Compound, Method, Result
P63/mmc CrSb(10-10) on P63/mmc MoS2(0001), r2SCAN+rVV10, shortest distance across 3.12 Å; interface dipole -0.0686 eV
BiNbO₄(010) [Pnna] with a MoO₂(100) [P2₁/c] overlayer, r2SCAN+rVV10, shortest distance across 2.15 Å; interface dipole 1.32 eV
ZnSe(110) [F-43m] with a Ti(10-11) [P6₃/mmc] overlayer, r2SCAN+rVV10, shortest distance across 2.46 Å; interface dipole 0.03 eV
"MgO(100) [Fm-3m] with a TiAlN₂(001) [P4/mmm] [rock salt (100)] overlayer, lattice match 2", r2SCAN+rVV10, shortest distance across 1.93 Å; interface dipole 1.06 eV
I4/mcm W5Si3(110) on P63mc CdSe(11-20), r2SCAN+rVV10, shortest distance across 2.42 Å; interface dipole 0.13 eV
P63mc Ru7B3(11-20) on Cmcm InBr(110), r2SCAN+rVV10, shortest distance across 2.49 Å; interface dipole -0.16 eV
GaP(110) [F-43m] with a Nb₃Si₂(110) [P4/mbm] overlayer, r2SCAN+rVV10, shortest distance across 2.23 Å; interface dipole -0.08 eV
FeAs₂(010) [Pnnm] with an Au(111) [Fm-3m] overlayer, r2SCAN+rVV10, shortest distance across 2.46 Å; interface dipole 0.222 eV
NaCl(100) [Fm-3m] with a Mg₂GeO₄(110) [Fd-3m] overlayer, r2SCAN+rVV10, shortest distance across 2.16 Å
InGaAs₂(001) [P-4m2] [zincblende (100)] with an YCu₅(0001) [P6/mmm] overlayer, r2SCAN+rVV10, shortest distance across 2.34 Å; interface dipole -0.50 eV
Hf₂N₂S(0001) [P-3m1] with a ThSe(100) [Fm-3m] overlayer, r2SCAN+rVV10, shortest distance across 2.38 Å; interface dipole -1.61 eV
P6/mmm ThIr5(10-10) on I4/mmm Bi2O2Se(112), r2SCAN+rVV10, shortest distance across 2.06 Å
AgScSe₂(10-10) [P-3m1] with a SiO₂(100) [P4₁2₁2] overlayer, r2SCAN+rVV10, shortest distance across 1.92 Å
Ba₃V₂O₈(0001) [R-3m] with a Cu(111) [Fm-3m] overlayer, r2SCAN+rVV10, shortest distance across 3.11 Å; interface dipole 1.45 eV
ZnS(110) [F-43m] with a HoHg(110) [Pm-3m] overlayer, r2SCAN+rVV10, shortest distance across 2.74 Å; interface dipole -0.61 eV
BaTiO₃(100) [P4mm] with a Pt(100) [Fm-3m] overlayer, r2SCAN+rVV10, shortest distance across 2.10 Å; interface dipole 1.18 eV
AlN(10-10) [P6₃mc] with a Ni₃C(01-12) [R-3c] overlayer, r2SCAN+rVV10, shortest distance across 1.92 Å; interface dipole 0.382 eV
InGaAs₂(112) [P-4m2] [zincblende (110)] with a PtSi(101) [Pnma] overlayer, r2SCAN+rVV10, shortest distance across 2.39 Å; interface dipole 0.58 eV
"GaP(100) [F-43m] with a MoO₃(100) [Pnma] overlayer, lattice match 2", r2SCAN+rVV10, shortest distance across 1.61 Å; interface dipole 1.13 eV
ZnGa₂O₄(110) [Fd-3m] with an Al(100) [Fm-3m] overlayer, r2SCAN+rVV10, shortest distance across 1.80 Å; interface dipole 0.0840 eV
HgCdTe₂(100) [P-4m2] [zincblende (110)] with a TiSb₂(101) [I4/mcm] overlayer, r2SCAN+rVV10, shortest distance across 2.75 Å; interface dipole -0.22 eV
"SrF₂(111) [Fm-3m] with a Ta(110) [Im-3m] overlayer, lattice match 3", r2SCAN+rVV10, shortest distance across 2.10 Å; interface dipole 1.75 eV
InSb(110) [F-43m] with a SrSn(010) [Cmcm] overlayer, r2SCAN+rVV10, shortest distance across 3.09 Å; interface dipole -2.25 eV
ZrOS(110) [P2₁3] with a ZrGe₂(021) [Cmcm] overlayer, r2SCAN+rVV10, shortest distance across 2.08 Å; interface dipole 0.13 eV
SiGe(110) [F-43m] with a Ti(10-11) [P6₃/mmc] overlayer, r2SCAN+rVV10, shortest distance across 2.42 Å; interface dipole -0.782 eV
BaSrTi₂O₆(110) [I4mm] [perovskite (100)] with an Ir(100) [Fm-3m] overlayer, r2SCAN+rVV10, shortest distance across 2.04 Å; interface dipole 1.17 eV
YOF(0001) [R-3m] with a CoAl(111) [Pm-3m] overlayer, r2SCAN+rVV10, shortest distance across 1.91 Å; interface dipole 1.62 eV
InTaO₄(110) [P2/c] with a CoSi(110) [P2₁3] overlayer, r2SCAN+rVV10, shortest distance across 1.63 Å; interface dipole 1.02 eV
TiSi₂(001) [Fddd] with an YB₁₂(111) [Fm-3m] overlayer, r2SCAN+rVV10, shortest distance across 2.05 Å
LaAlO₃(01-12) [R-3c] with a Zr₅Ge₃(10-10) [P6₃/mcm] overlayer, r2SCAN+rVV10, shortest distance across 2.03 Å
BaSnO₃(100) [Pm-3m] with a V₃B₄(001) [Immm] overlayer, r2SCAN+rVV10, shortest distance across 2.05 Å; interface dipole 0.815 eV
AlAs(110) [F-43m] with a Ni₃C(10-14) [R-3c] overlayer, r2SCAN+rVV10, shortest distance across 2.28 Å; interface dipole -0.30 eV